DFT results

Calculations on Be substituting for Mg (site 3 of 3) in Mg5P8 (C2/m) (1 in 20) with DFT (PBEsol) yield a ΔE_sub of 1.77 eV.
Calculations on calcium iridium silicide (CaIr3Si2) (Imma) with r2SCAN meta-GGA yield a DOS at the Fermi level of 0.30 per eV per atom.
Calculations on Ir substituting for Sn in Cu2SnTe3 (Cm) (1 in 5) with DFT (PBEsol) yield a near-Fermi-level density of states (DOS, window half-width ≈ 0.4 eV) of 0.306 states/eV per atom.
With r2SCAN meta-GGA, we obtain for rubidium ruthenium hydride (Rb3RuH7) (Fmm2) an EFG Vzz (Ru) of -9.63 ×10²¹ V/m², an electric field gradient asymmetry η at the ruthenium nucleus of 0.06, a magnitude of the Ru quadrupole coupling constant of 107 MHz and a highest Ru NQR frequency of 32.1 MHz.
With DFT (PBEsol), we obtain for Zr substituting for Ti (site 2 of 2) in Ti4SnPN2 (P-6m2) (1 in 16) a near-Fermi-level density of states (DOS, window half-width ≈ 0.4 eV) of 0.509 states/eV per atom.
With r2SCAN meta-GGA, we obtain for barium tantalum vanadium oxide (BaTaVO6) (P3) a square of the largest thickness-shear coupling factor k of 2.8 %, a thin-film piezo coefficient e31f (max.) of 0.73 C/m2 and a largest energy harvesting figure of merit e31,f²/ε of 2.5 GPa.
Calculations on CrRhGeO6 (P42nm) (at 300 K) with r2SCAN+U yield a wavenumber below which vibrational modes carry 50% of the heat current of 102 cm^-1 and a wavenumber below which vibrational modes carry 90% of the heat current of 209 cm^-1.
With HSE06 + spin-orbit coupling, we obtain for valence-band holes in lanthanum magnesium copper phosphide (LaMgCuP2) (P3m1) a maximum power factor divided by relaxation time at room temperature of 8.7 ×10¹⁰ W/(m K² s), a maximum power factor divided by relaxation time at 600 K of 30 ×10¹⁰ W/(m K² s) and a maximum power factor divided by relaxation time at 900 K of 58 ×10¹⁰ W/(m K² s).
Calculations on the Ti-W compound TiW (Pmmn) with r2SCAN meta-GGA yield an elastic stiffness constant C44 of 69.9 GPa, an elastic stiffness constant C55 of 85.0 GPa and an elastic stiffness constant C66 of 62.1 GPa.
With r2SCAN+rVV10, we obtain for KAmS2 (R-3m) a plasma frequency of 1.43 eV, an RMS Fermi velocity of 1.86 ×10⁵ m/s, a ρ·λ of 51.3 ×10⁻¹⁶ Ω m², a minimum plasma frequency of 0.39 eV, a largest principal plasma frequency of 1.73 eV and a resistivity scaling figure of merit ρλ for the best axis of 36.0 ×10⁻¹⁶ Ω m².
Calculations on the Cu-Pt-Ga compound Cu2PtGa (P21/m) with r2SCAN meta-GGA yield a nearest-neighbour Cu–Cu distance of 2.44 Å, a shortest Cu–Ga distance of 2.49 Å and a shortest Pt–Ga distance of 2.55 Å.
With r2SCAN+rVV10, we obtain for Rb2KSbSe4 (I-42m) an energy above the convex hull of 8 meV per atom, a cohesive energy per atom of 3.05 eV/atom, a mass per unit volume of 4.01 g/cm3 and a DFT+SOC formation energy of -1.021 eV/atom.
Calculations on CsAuSe3 (C2/c) with r2SCAN + spin-orbit coupling (remark: The undoped crystal's own electrons and holes change the coefficient by 10 μV/K or more up to 10¹⁸ per cm³ at 900 K, and the second set's often at heavier doping and lower temperature too. Those values hang on the gap, and on giving electrons and holes the same relaxation time. r2SCAN usually makes a gap too narrow. HSE06 gives these bands a gap of 1.71 eV) yield an intrinsic Seebeck coefficient at 600 K with DOS scattering of -859 μV/K and an intrinsic Seebeck coefficient at 900 K with DOS scattering of -553 μV/K.
With r2SCAN meta-GGA, we obtain for titanium nickel germanide (TiNiGe) (Pnma) a mean phonon frequency ⟨ω⟩ for Ti atoms of 228 cm^-1, a mean phonon frequency ⟨ω⟩ for Ni atoms of 200 cm^-1 and a mean phonon frequency ⟨ω⟩ for Ge atoms of 211 cm^-1.
Calculations on the Pt-Zn compound Pt8Zn (I4/mmm) with r2SCAN meta-GGA yield an EFG Vzz (Zn) of -0.02 ×10²¹ V/m².
With HSE06 hybrid DFT, we obtain for CsHgNiCl6 (C2) a calculated smallest direct band-gap energy Eg,dir of 0.84 eV.